Simulation summary

Crystal, Symmetry, Case, Functional, Remark, Volume change on inserting one H atom [Å^3]
Ba2Zn2P3, C2/m, interstitial H, r2SCAN+rVV10, in a cell of 28 atoms, 4.1